{"formula": "Sn2Si6C5Ge3", "sg": "P3m1", "xc": "GFN1-xTB (tight binding)", "unit cell volume (Z = 1) [Å³]": 246.5}
{"formula": "K4Hg2PoSe", "sg": "I41/amd", "xc": "r2SCAN+rVV10", "unit cell volume (Z = 4) [Å³]": 1051}
{"formula": "rocksalt lanthanum arsenide", "xc": "r²SCAN", "unit cell volume (8 atoms) [Å³]": 238.9}
{"formula": "Sr2RuS4", "sg": "I4/mmm", "xc": "vdW-DF-cx", "unit cell volume (14 atoms) [Å³]": 312.1}
{"formula": "double perovskite Sr2InTaO6", "xc": "r²SCAN", "unit cell volume (20 atoms) [Å³]": 268.4}
{"formula": "zircon-type NpSiO4", "xc": "GGA-PBE", "unit cell volume [Å³]": 310.6, "number of atoms in the cell": 24}
{"formula": "LaAuIn2Si", "sg": "Imm2", "xc": "MACE-MPA-0 (machine-learned potential)", "remark": "doubtful: it relaxed to a cell whose proportions differ from the given one's by over 8%", "unit cell volume [Å³]": 236.4, "number of formula units Z": 2}
{"formula": "Si5C3Ge2", "sg": "I-4m2", "xc": "SevenNet-l3i5 (machine-learned potential)", "remark": "doubtful: it relaxed to a cell whose proportions differ from the given one's by over 8%", "unit cell volume (20 atoms) [Å³]": 285.8}
{"formula": "CaLa2YRu", "sg": "P4/mmm", "xc": "GGA-PBEsol", "unit cell volume [Å³]": 166.3, "number of formula units Z": 1}
{"formula": "Sr2Pt3Zn4", "sg": "Cmce", "xc": "r²SCAN", "unit cell volume (36 atoms) [Å³]": 689.4}
{"formula": "face-centered cubic cobalt", "xc": "WC", "unit cell volume (4 atoms) [Å³]": 41.80}
{"formula": "CrBO4", "sg": "I-4", "xc": "BLYP", "unit cell volume (Z = 2) [Å³]": 165.8}